{"formula": "Ba2InO3Cl", "sg": "P4/nmm, tetragonal", "xc": "r²SCAN", "energy of formation [eV/atom]": -2.59}
{"formula": "VRhAl2", "sg": "P4/mmm, tetragonal", "xc": "r²SCAN", "energy of formation [eV/atom]": -0.69}